formula  symmetry  system  method  remark  result
Rb7Cu6O13  Cmcm  (010) surface  r2SCAN+U  -  surface ionization energy 4.1 eV
Ca2Ni3CuSn4  P-4m2  -  r²SCAN  -  formation energy -0.4 eV/atom
AlB2-type ScB$_{2}$  P6/mmm, hexagonal  -  LDA  -  density of states within about 0.4 eV of the Fermi level 0.305 states/eV per atom
CdSiN2  I-42d  -  r²SCAN  -  field gradient Vzz (Cd) 12.4 ×10²¹ V/m²; field gradient's asymmetry (Cd) 0.00; field gradient Vzz (Si) -0.51 ×10²¹ V/m²; field gradient's asymmetry (Si) 0.00; field gradient Vzz (N) -1.31 ×10²¹ V/m²; field gradient's asymmetry (N) 0.42
SrIn  Fdd2  -  r2SCAN + SOC  The undoped crystal's own electrons and holes change the coefficient by 10 μV/K or more up to 10²⁰ per cm³ at 300 K, up to 10²¹ at 600 K and up to 10²¹ at 900 K, and the second set's often at heavier doping and lower temperature too. Those values, of which some even have their sign reversed, hang on the overlap, and on giving electrons and holes the same relaxation time. r2SCAN can close a real gap. HSE06 gives these bands no gap  undoped Seebeck coefficient (c, 300 K) 14 μV/K; undoped Seebeck coefficient (c, 600 K) -7 μV/K; undoped Seebeck coefficient (c, 900 K) -19 μV/K
tetragonal Ti$_{4}$IrAu (110) surface  P4/mmm, tetragonal  d$_{slab}$ = 8.6 Å  r²SCAN  -  mean distance to the nearest neighbour 2.668 Å; distance between the film's outermost nuclei 6.526 Å; shortest distance between two atoms 2.567 Å
NaYRuH6  F-43m  Ru vacancy, in the growth that favours it most  r2SCAN with HSE06 band edges  -  formation energy with Fermi level in mid gap 4.06 eV
alpha-quartz SiO$_{2}$  -  germanium-for-silicon substitution ($\mathrm{Ge_{Si}}$)  r²SCAN  -  transition level above valence band (0/-1) 6.19 eV
monoclinic MgHf$_{2}$Au$_{6}$  C2/m, monoclinic  -  r²SCAN  -  states at Fermi level with spin-orbit coupling 0.33 per eV per atom
orthorhombic Na$_{2}$PtS$_{2}$  Cmc2$_{1}$, orthorhombic  -  r²SCAN  -  mean Bader basin volume (Na) 9.4 Å³; mean Bader basin volume (Pt) 24.4 Å³; mean Bader basin volume (S) 28.4 Å³
monoclinic NaMoO$_{2}$(PO$_{4}$)  P2$_{1}$/c, monoclinic  -  r²SCAN  -  electron mass (at 4° from a) 5.2 m_e; electron mass (along b) 19 m_e; electron mass (at 4° from the normal to the ab plane) 22 m_e
rhombohedral Y$_{4}$IrPd$_{2}$  R-3m, rhombohedral  -  r²SCAN  -  interband ε2 (3 eV) 7.8; interband ε2 (5 eV) 9.9